DFT results

| formula | symmetry | case | theory | remark | result |
|---|---|---|---|---|---|
| ZrOS | P2_13 | Zr vacancy (V(Zr)) | r²SCAN with HSE06 band edges | - | unpaired-electron count n_unp at a net charge of +2 0.00; unpaired-electron count n_unp at a net charge of 0 0.00; unpaired-electron count n_unp at a net charge of -3 1; unpaired-electron count n_unp at a net charge of -4 0.00 |
| SrCuScS3 | Cmcm | Sc on Cu's site | r²SCAN with HSE06 band edges | further charges may be stable | unpaired-electron count n_unp at a net charge of +2 0.00; unpaired-electron count n_unp at a net charge of +1 1 |
| C | Fd-3m | Li in an interstitial position (Li(i)) | r²SCAN with HSE06 band edges | further charges may be stable | unpaired-electron count n_unp at a net charge of +1 0.00; unpaired-electron count n_unp at a net charge of 0 1 |
| alpha-V2O5 | Pmmn | Co on V's site | r²SCAN+rVV10 with HSE06 band edges | further charges may be stable | unpaired-electron count n_unp at a net charge of +4 2; unpaired-electron count n_unp at a net charge of +3 1; unpaired-electron count n_unp at a net charge of +2 4; unpaired-electron count n_unp at a net charge of 0 2; unpaired-electron count n_unp at a net charge of -1 5 |
| CdZn3Se4 | P-4m2 | Zn vacancy (V(Zn)), crystallographic site 2f, (x, y, z) = (0.5, 0.5, 0.26) | r²SCAN+rVV10 with HSE06 band edges | further charges may be stable | unpaired-electron count n_unp at a net charge of +2 0.00; unpaired-electron count n_unp at a net charge of -1 1; unpaired-electron count n_unp at a net charge of -2 0.00 |
| CaTe2O5 | P21/c | Ni on Te's site, site 4e at 0.35 0.14 0.49 | r²SCAN with HSE06 band edges | - | unpaired-electron count n_unp at a net charge of +2 2; unpaired-electron count n_unp at a net charge of -1 1; unpaired-electron count n_unp at a net charge of -2 2; unpaired-electron count n_unp at a net charge of -4 2 |
| MgCd7O8 | P3m1 | Cd vacancy (V(Cd)), crystallographic site 3d, (x, y, z) = (0.5, 0.5, 0.99) | r²SCAN with HSE06 band edges | - | unpaired-electron count n_unp at a net charge of +2 0.00; unpaired-electron count n_unp at a net charge of 0 0.00; unpaired-electron count n_unp at a net charge of -1 1; unpaired-electron count n_unp at a net charge of -2 0.00 |
| ZnAlAsS | R3m | Zn vacancy | r²SCAN with HSE06 band edges | further charges may be stable | unpaired-electron count n_unp at a net charge of -1 1; unpaired-electron count n_unp at a net charge of -2 0.00 |
| SrGa2O4 | P2_1 | O self-interstitial (O(i)) | r²SCAN with HSE06 band edges | - | unpaired-electron count n_unp at a net charge of +2 2; unpaired-electron count n_unp at a net charge of +1 1; unpaired-electron count n_unp at a net charge of 0 0.00; unpaired-electron count n_unp at a net charge of -1 1; unpaired-electron count n_unp at a net charge of -2 0.00 |
| Al2SiTe | I-42d | Si on the Te site (Si(Te)) | r²SCAN+rVV10 with HSE06 band edges | - | unpaired-electron count n_unp at a net charge of -1 1; unpaired-electron count n_unp at a net charge of -2 0.00 |
| La2(SeO3)3 | Pnma | C substitutional on O (C(O)), Wyckoff position 8d at (0.06, 0.66, 0.76) | r²SCAN with HSE06 band edges | further charges may be stable | unpaired-electron count n_unp at a net charge of +4 0.00; unpaired-electron count n_unp at a net charge of +2 0.00; unpaired-electron count n_unp at a net charge of +1 1; unpaired-electron count n_unp at a net charge of 0 0.00 |
| SnTe3O8 | Ia-3 | Al substitutional on Sn (Al(Sn)) | r²SCAN with HSE06 band edges | further charges may be stable | unpaired-electron count n_unp at a net charge of 0 1; unpaired-electron count n_unp at a net charge of -1 0.00 |
| Hf2Pd2AlSb | I-42d | Al vacancy | r²SCAN with HSE06 band edges | - | unpaired-electron count n_unp at a net charge of +3 0.00; unpaired-electron count n_unp at a net charge of +2 1; unpaired-electron count n_unp at a net charge of 0 3; unpaired-electron count n_unp at a net charge of -1 2 |
| GaTeCl | Pnnm | N substitutional on Te (N(Te)) | r²SCAN+rVV10 with HSE06 band edges | further charges may be stable | unpaired-electron count n_unp at a net charge of 0 1; unpaired-electron count n_unp at a net charge of -1 0.00 |
| KSb | P21/c | Sn on Sb's site, site 4e at 0.32 0.17 0.62 | r²SCAN+rVV10 with HSE06 band edges | - | unpaired-electron count n_unp at a net charge of +1 0.00; unpaired-electron count n_unp at a net charge of 0 1; unpaired-electron count n_unp at a net charge of -1 0.00 |
| alpha-As2Se3 | - | Sn substitutional on As (Sn(As)), Wyckoff position 4e at (0.37, 0.2, 0.76) | r²SCAN+rVV10 with HSE06 band edges | - | unpaired-electron count n_unp at a net charge of +1 0.00; unpaired-electron count n_unp at a net charge of 0 1; unpaired-electron count n_unp at a net charge of -1 0.00 |
| BaZrN2 | P4/nmm | C substitutional on N (C(N)), 2a position with (x, y, z) = (0.75, 0.25, 0) | r²SCAN with HSE06 band edges | - | unpaired-electron count n_unp at a net charge of 0 1; unpaired-electron count n_unp at a net charge of -1 0.00 |
| MgAl2O4 | Cmcm | F substitutional on O (F(O)), 4c position, (x, y, z) = (0, 0.45, 0.25) | r²SCAN with HSE06 band edges | further charges may be stable | unpaired-electron count n_unp at a net charge of +1 0.00; unpaired-electron count n_unp at a net charge of 0 1 |
| Cu2Al2TeS3 | C2 | V on Cu's site | r²SCAN with HSE06 band edges | - | unpaired-electron count n_unp at a net charge of +2 2; unpaired-electron count n_unp at a net charge of +1 3; unpaired-electron count n_unp at a net charge of 0 4; unpaired-electron count n_unp at a net charge of -1 3 |
| rutile HfO2 | P4_2/mnm | Li in an interstitial position (Li(i)) | r²SCAN with HSE06 band edges | further charges may be stable | unpaired-electron count n_unp at a net charge of +1 0.00; unpaired-electron count n_unp at a net charge of 0 1 |
| Na3AsS3 | P2_13 | H in an interstitial position (H(i)) | r²SCAN with HSE06 band edges | - | unpaired-electron count n_unp at a net charge of +1 0.00; unpaired-electron count n_unp at a net charge of 0 1; unpaired-electron count n_unp at a net charge of -1 0.00 |
| ScAlO3 perovskite | Pnma | Si on Al's site | r²SCAN with HSE06 band edges | further charges may be stable | unpaired-electron count n_unp at a net charge of +1 0.00; unpaired-electron count n_unp at a net charge of 0 1 |
| FeGa3 | P42/mnm | Ge on Ga's site, site 8j at 0.34 0.34 0.26 | r²SCAN with HSE06 band edges | - | unpaired-electron count n_unp at a net charge of +1 0.00; unpaired-electron count n_unp at a net charge of 0 1 |
| FeSi-type RuSi | P2_13 | Si vacancy (V(Si)) | r²SCAN with HSE06 band edges | further charges may be stable | unpaired-electron count n_unp at a net charge of -1 1; unpaired-electron count n_unp at a net charge of -3 1 |